Calculated properties

DFT-r2SCAN gives pyrochlore Sc2Si2O7 in Fd-3m a one-dimensional root-mean-square displacement of oxygen at 0 K of 4.8 pm, a one-dimensional root-mean-square displacement of oxygen at 300 K of 5.9 pm, a one-dimensional root-mean-square displacement of silicon at 0 K of 3.7 pm, a one-dimensional root-mean-square displacement of silicon at 300 K of 4.8 pm, a one-dimensional root-mean-square displacement of scandium at 0 K of 4.7 pm and a one-dimensional root-mean-square displacement of scandium at 300 K of 9.0 pm. DFT-r2SCAN gives lithium nitridotungstate (Li6WN4) in P42/nmc, no. 137 a one-dimensional root-mean-square displacement of lithium at 0 K of 7.8 pm, a one-dimensional root-mean-square displacement of lithium at 300 K of 9.7 pm, a one-dimensional root-mean-square displacement of nitrogen at 0 K of 5.4 pm, a one-dimensional root-mean-square displacement of nitrogen at 300 K of 7.2 pm, a one-dimensional root-mean-square displacement of tungsten at 0 K of 2.6 pm and a one-dimensional root-mean-square displacement of tungsten at 300 K of 5.2 pm. DFT-r2SCAN predicts that ordered Ga0.25Al0.75N in Cm, no. 8 has a one-dimensional root-mean-square displacement of nitrogen at 0 K of 4.8 pm, a one-dimensional root-mean-square displacement of nitrogen at 300 K of 5.9 pm, a one-dimensional root-mean-square displacement of aluminum at 0 K of 4.2 pm, a one-dimensional root-mean-square displacement of aluminum at 300 K of 5.6 pm, a one-dimensional root-mean-square displacement of gallium at 0 K of 3.4 pm and a one-dimensional root-mean-square displacement of gallium at 300 K of 5.5 pm. DFT-r2SCAN predicts that rock-salt BaO in Fm-3m has a one-dimensional root-mean-square displacement of oxygen at 0 K of 7.2 pm, a one-dimensional root-mean-square displacement of oxygen at 300 K of 11.8 pm, a one-dimensional root-mean-square displacement of barium at 0 K of 3.9 pm and a one-dimensional root-mean-square displacement of barium at 300 K of 9.9 pm.